Simulation summary

Compound & Space group & Method & Result \\
\hline
SnCa$_{2}$Na$_{4}$P$_{4}$ & Cc & r2SCAN+rVV10 & electric field gradient (EFG) V$_{zz}$ at tin nuclei -4.23 ×10²¹ V/m²; asymmetry parameter of the electric field gradient at Sn 0.90 \\
Sc3ZnGa3Ge2 & P-62m & r²SCAN & electric field gradient (EFG) V$_{zz}$ at scandium nuclei 1.22 ×10²¹ V/m²; asymmetry parameter of the electric field gradient at Sc 0.12; modulus of the scandium nuclear quadrupole coupling e²Qq/h 6.49 MHz; highest NQR transition frequency for Sc 1.39 MHz; electric field gradient (EFG) V$_{zz}$ at zinc nuclei -1.91 ×10²¹ V/m²; asymmetry parameter of the electric field gradient at Zn 0.00 \\
Mn$_{2}$VTi & P4/mmm & r²SCAN & electric field gradient (EFG) V$_{zz}$ at titanium nuclei -0.06 ×10²¹ V/m²; asymmetry parameter of the electric field gradient at Ti 0.00; modulus of the titanium nuclear quadrupole coupling e²Qq/h 0.351 MHz; highest NQR transition frequency for Ti 0.075 MHz; electric field gradient (EFG) V$_{zz}$ at vanadium nuclei -0.66 ×10²¹ V/m²; asymmetry parameter of the electric field gradient at V 0.00 \\
Ag$_{2}$SrBa & Amm2 & r²SCAN & electric field gradient (EFG) V$_{zz}$ at barium nuclei -1.40 ×10²¹ V/m²; asymmetry parameter of the electric field gradient at Ba 0.97; modulus of the barium nuclear quadrupole coupling e²Qq/h 7.96 MHz; highest NQR transition frequency for Ba 4.56 MHz; electric field gradient (EFG) V$_{zz}$ at strontium nuclei 2.08 ×10²¹ V/m²; asymmetry parameter of the electric field gradient at Sr 0.01 \\
NiRuP4 & P2/m & r²SCAN & electric field gradient (EFG) V$_{zz}$ at nickel nuclei 2.48 ×10²¹ V/m²; asymmetry parameter of the electric field gradient at Ni 0.00; modulus of the nickel nuclear quadrupole coupling e²Qq/h 9.70 MHz; highest NQR transition frequency for Ni 4.85 MHz; electric field gradient (EFG) V$_{zz}$ at ruthenium nuclei 17.2 ×10²¹ V/m²; asymmetry parameter of the electric field gradient at Ru 0.71 \\
Ta$_{4}$Ti$_{2}$C$_{3}$P$_{3}$ & C2/c & r²SCAN & electric field gradient (EFG) V$_{zz}$ at titanium nuclei -0.65 ×10²¹ V/m²; asymmetry parameter of the electric field gradient at Ti 0.41; modulus of the titanium nuclear quadrupole coupling e²Qq/h 3.88 MHz; highest NQR transition frequency for Ti 0.817 MHz \\
Bi$_{2}$IrBa & Cmcm & r2SCAN+rVV10 & electric field gradient (EFG) V$_{zz}$ at barium nuclei -2.38 ×10²¹ V/m²; asymmetry parameter of the electric field gradient at Ba 1; modulus of the barium nuclear quadrupole coupling e²Qq/h 13.6 MHz; highest NQR transition frequency for Ba 7.82 MHz \\
Pd5AgTe & P4/mmm & r²SCAN & electric field gradient (EFG) V$_{zz}$ at silver nuclei 0.66 ×10²¹ V/m²; asymmetry parameter of the electric field gradient at Ag 0.00 \\
AlSr$_{3}$SbO$_{7}$ & I4mm & r²SCAN & electric field gradient (EFG) V$_{zz}$ at aluminum nuclei 1.07 ×10²¹ V/m²; asymmetry parameter of the electric field gradient at Al 0.00; modulus of the aluminum nuclear quadrupole coupling e²Qq/h 3.79 MHz; highest NQR transition frequency for Al 1.14 MHz; electric field gradient (EFG) V$_{zz}$ at antimony nuclei -14.3 ×10²¹ V/m²; asymmetry parameter of the electric field gradient at Sb 0.00 \\
Ga$_{2}$ZnAuY & I-4m2 & r²SCAN & electric field gradient (EFG) V$_{zz}$ at gallium nuclei -0.75 ×10²¹ V/m²; asymmetry parameter of the electric field gradient at Ga 0.20; modulus of the gallium nuclear quadrupole coupling e²Qq/h 3.08 MHz; highest NQR transition frequency for Ga 1.55 MHz \\
Ni$_{4}$HfSc$_{2}$Ge$_{2}$Si$_{2}$ & Immm & r²SCAN & electric field gradient (EFG) V$_{zz}$ at scandium nuclei -1.37 ×10²¹ V/m²; asymmetry parameter of the electric field gradient at Sc 0.71; modulus of the scandium nuclear quadrupole coupling e²Qq/h 7.31 MHz; highest NQR transition frequency for Sc 1.48 MHz; electric field gradient (EFG) V$_{zz}$ at hafnium nuclei -2.91 ×10²¹ V/m²; asymmetry parameter of the electric field gradient at Hf 0.49 \\
Sb$_{2}$XeF$_{14}$ & P-1 & r2SCAN+rVV10 & electric field gradient (EFG) V$_{zz}$ at xenon nuclei -252 ×10²¹ V/m²; asymmetry parameter of the electric field gradient at Xe 0.06; modulus of the xenon nuclear quadrupole coupling e²Qq/h 694 MHz; highest NQR transition frequency for Xe 347 MHz \\